First-principles data

HfZr₂Zn₆ in No. 191 / r2SCAN / energy above the ground-state hull 19 meV atom⁻¹ / atomization energy per atom 3.28 eV per atom / DOS at E_F 0.66 per eV per atom / γ_bare 13.95 mJ/(mol K²) / calculated density 8.25 g/cc / ΔH_f (incl. SOC) -0.326 eV per atom
NiAuBi₃ in No. 12 / r2SCAN / energy above the ground-state hull 30 meV atom⁻¹ / atomization energy per atom 2.96 eV per atom / DOS at E_F 0.39 per eV per atom / γ_bare 4.55 mJ/(mol K²) / calculated density 11.99 g/cc / ΔH_f (incl. SOC) 0.083 eV per atom
CsNaTiO₃ in No. 63 / r2SCAN / C_v(50 K) 28.8 J/(mol K) / C_v(100 K) 62.4 J/(mol K) / C_v(200 K) 102.6 J/(mol K) / C_v(298 K) 121.8 J/(mol K) / C_v(600 K) 141.0 J/(mol K) / C_v(1000 K) 146.4 J/(mol K)
HfTiAg in P4/nmm / PBEsol+DMFT / electronic specific-heat coefficient γ 5.280 mJ/(mol K²)
(010) Hf₂NiP surface in No. 11, slab thickness = 5.3 Å / PBEsol+DMFT / electronic specific-heat coefficient γ 12.776 mJ/(mol K²)
CoAl₃ in No. 164 / PBEsol+DMFT / electronic specific-heat coefficient γ 10.832 mJ/(mol K²)
fluorite-type CoSi₂ in No. 225, -2% axial strain in the [111] direction / PBEsol+DMFT / electronic specific-heat coefficient γ 2.571 mJ/(mol K²) [lab value: unstrained CoSi2 (Fm-3m): Sommerfeld coefficient 3.69 mJ/(mol K²) (low-temperature specific heat)]
Fe5GaGe2 in I4/mmm / r2SCAN / energy above the ground-state hull 104 meV atom⁻¹ / atomization energy per atom 4.23 eV per atom / DOS at E_F 0.54 per eV per atom / γ_bare 10.16 mJ/(mol K²) / calculated density 7.98 g/cc
Fe₃Co₄ in No. 139 / r2SCAN / energy above the ground-state hull 0.0 meV atom⁻¹ / atomization energy per atom 4.89 eV per atom / DOS at E_F 0.37 per eV per atom / γ_bare 6.02 mJ/(mol K²) / calculated density 8.45 g/cc
CaPdSb in Pnma / r2SCAN / energy above the ground-state hull 0.0 meV atom⁻¹ / atomization energy per atom 3.92 eV per atom / DOS at E_F 0.46 per eV per atom / γ_bare 3.24 mJ/(mol K²) / calculated density 6.56 g/cc / ΔH_f (incl. SOC) -1.010 eV per atom
ZrTaC2 in R-3m / r2SCAN / C_v(50 K) 11.2 J/(mol K) / C_v(100 K) 31.2 J/(mol K) / C_v(200 K) 57.6 J/(mol K) / C_v(298 K) 74.0 J/(mol K) / C_v(600 K) 91.6 J/(mol K) / C_v(1000 K) 96.8 J/(mol K)
(0001) CoPd surface in No. 166, slab thickness = 8.4 Å / PBEsol+DMFT / electronic specific-heat coefficient γ 51.60 mJ/(mol K²)
CuGaCr4Se8 in F-43m / r2SCAN / C_v(50 K) 85 J/(mol K) / C_v(100 K) 209 J/(mol K) / C_v(200 K) 301 J/(mol K) / C_v(298 K) 326 J/(mol K) / C_v(600 K) 343 J/(mol K) / C_v(1000 K) 347 J/(mol K)
Ca₂CuZn₄Si₃ in No. 115 / r2SCAN / energy above the ground-state hull 61 meV atom⁻¹ / atomization energy per atom 3.12 eV per atom / DOS at E_F 0.24 per eV per atom / γ_bare 5.7 mJ/(mol K²) / calculated density 4.67 g/cc
Au₄AlP₁₀ in No. 160 / r2SCAN / energy above the ground-state hull 36 meV atom⁻¹ / atomization energy per atom 3.59 eV per atom / DOS at E_F 0.27 per eV per atom / γ_bare 9.4 mJ/(mol K²) / calculated density 6.62 g/cc / ΔH_f (incl. SOC) -0.190 eV per atom
Y₅IrS₄ in No. 139 / r2SCAN / energy above the ground-state hull 44 meV atom⁻¹ / atomization energy per atom 5.91 eV per atom / DOS at E_F 0.44 per eV per atom / γ_bare 10.3 mJ/(mol K²) / calculated density 5.82 g/cc / ΔH_f (incl. SOC) -1.948 eV per atom
Te₂Se in No. 194 / r2SCAN+rVV10 / energy above the ground-state hull 121 meV atom⁻¹ / atomization energy per atom 2.47 eV per atom / DOS at E_F 0.09 per eV per atom / γ_bare 0.63 mJ/(mol K²) / calculated density 6.51 g/cc / ΔH_f (incl. SOC) 0.103 eV per atom
SrAl₂Te₄ in No. 97 / PET-OMAD-S (machine-learned potential) / absolute entropy at 298.15 K 290.15 J/(mol K)
Ti₂MoGe₂ in No. 127 / r2SCAN / energy above the ground-state hull 0.0 meV atom⁻¹ / atomization energy per atom 5.14 eV per atom / DOS at E_F 0.32 per eV per atom / γ_bare 3.80 mJ/(mol K²) / calculated density 7.19 g/cc
Ba₂HfNbTe₆ in No. 143 / PET-MAD, harmonic, on a structure that the potential relaxed and DFT didn't / E_ZP (ML potential) 16.7 meV atom⁻¹ / S_vib (298 K, MLIP) 501 J/(mol K)
NbNi2Te2Se in P21/m / r2SCAN+rVV10 / energy above the ground-state hull 38 meV atom⁻¹ / atomization energy per atom 4.52 eV per atom / DOS at E_F 0.42 per eV per atom / γ_bare 6.00 mJ/(mol K²) / calculated density 7.01 g/cc / ΔH_f (incl. SOC) -0.466 eV per atom
amorphous As₂₇Ge₂₂Te₅₁ / r2SCAN+rVV10 (remark: a learned potential made the glass) / phonon contribution to the entropy at room temperature 5.38 k_B per atom / vibrational zero-point energy 22.4 meV atom⁻¹
Ba₂SrGe₆ in No. 71 / r2SCAN / energy above the ground-state hull 85 meV atom⁻¹ / atomization energy per atom 3.76 eV per atom / DOS at E_F 0.29 per eV per atom / γ_bare 6.12 mJ/(mol K²) / calculated density 4.81 g/cc
Ba2AuScO6 in Fm-3m / r2SCAN / C_v(50 K) 38 J/(mol K) / C_v(100 K) 100 J/(mol K) / C_v(200 K) 172 J/(mol K) / C_v(298 K) 204 J/(mol K) / C_v(600 K) 236 J/(mol K) / C_v(1000 K) 244 J/(mol K)